First-principles data

BaHfWN4 [P21/m, No. 11] / DFT (r2SCAN) / bulk modulus: 78 GPa
SrCa2PdO5 [Immm] / DFT (r2SCAN) / bulk over shear modulus: 1.98 / longitudinal sound speed: 6.64 km/s / transverse sound speed: 3.65 km/s / mean sound speed: 4.07 km/s / Debye temperature: 509 K / minimum lattice thermal conductivity: 1.4 W/(m K)
Mg2Ag5Ga5 [C2/m, No. 12] / DFT (r2SCAN) / permittivity at 633 nm (ε1): -22 / permittivity at 633 nm (ε2): 20
CdBeTe2 [Pmc21, No. 26], 300 K / r²SCAN+rVV10 / frequency below which heat is carried (50%): 31 cm-1 / frequency below which heat is carried (90%): 86 cm-1